Computed values

Q: What does DFT (r2SCAN) give for tetragonal LaFeZnAl₂ (space group P4/mmm, tetragonal)?
A: The nearest neighbours (Fe–Al) is 2.30 Å, the nearest neighbours (Fe–Zn) is 2.35 Å and the nearest neighbours (La–Zn) is 3.25 Å.

Q: What does r2SCAN+rVV10 give for tetragonal TaMoN(001) grown on body-centered cubic Mo(100)?
A: The work of separation is 4.66 J/m², the shortest distance across is 2.06 Å and the contact potential is -1.04 eV.

Task: estimate the r2SCAN+rVV10 result for monoclinic Sn₂WO₅ (space group P2₁/c, monoclinic).
Answer: vibrational free energy (50 K) 60 meV/atom, vibrational free energy (100 K) 57 meV/atom, vibrational free energy (200 K) 44 meV/atom, vibrational free energy (298 K) 22 meV/atom, vibrational free energy (600 K) -81 meV/atom and vibrational free energy (1000 K) -273 meV/atom

Q: What does r2SCAN shifted to the HSE06 gap with spin–orbit coupling give for Cs2CdI3Br (space group Immm)?
A: The computed onset above band gap is 0.23 eV, the onset of direct absorption at 10 per μm is 3.83 eV, the direct absorption at 589 nm is 0.00 per μm and the efficiency of an ideal solar cell 0.5 μm thick by direct absorption is 7.6 %.